Calculated properties

formula & space group & case & method & remark & result \\
\hline
InOAt & Pmmn & - & r²SCAN+rVV10 & - & formation energy per atom -1.18 eV atom⁻¹ \\
PdBaO2 & Cmcm & at 600 K & r²SCAN & - & phonon frequency below which 50% of the heat is carried for a grain size of 100 nm 84 cm⁻¹; phonon frequency below which 90% of the heat is carried for a grain size of 100 nm 228 cm⁻¹ \\
SnCdPb2Se4 & R3m & +0.8% uniaxial strain along [0001] & SCAN+rVV10 & - & cell volume per atom 26.9 Å^3/atom \\
NiBa3O4 & R-3c & Zn dopant on a Ni site, 1 in 4 & PBEsol+DMFT & - & largest screened d-shell local moment in the paramagnetic phase 1.892 Bohr magnetons; largest instantaneous d-shell moment m_inst 1.934 Bohr magnetons \\
Au2Pd7Y3 & R-3m & - & r²SCAN & - & interband imaginary permittivity ε″ at 0.5 eV 92; interband imaginary permittivity ε″ at 0.75 eV 61; interband imaginary permittivity ε″ at 1 eV 46; interband imaginary permittivity ε″ at 1.25 eV 37; interband imaginary permittivity ε″ at 1.5 eV 27; interband imaginary permittivity ε″ at 2 eV 20 \\
C13H12BrF3O2 & P21 & - & HSE06 & - & calculated band gap 4.11 eV \\
CsCu3O2 & P-3m1 & holes & HSE06 + spin-orbit coupling & - & maximum PF/τ at 300 K 14 ×10¹⁰ W/(m K² s); maximum PF/τ at 600 K 35 ×10¹⁰ W/(m K² s); maximum PF/τ at 900 K 55 ×10¹⁰ W/(m K² s) \\
SrZrP2O8 & P-1 & Ho dopant on a Sr site & HSE06 & further charges may be stable; 4f levels left out & (0/+1) thermodynamic transition level above the valence band edge 5.38 eV; (0/+1) thermodynamic transition level below the conduction band edge 0.71 eV \\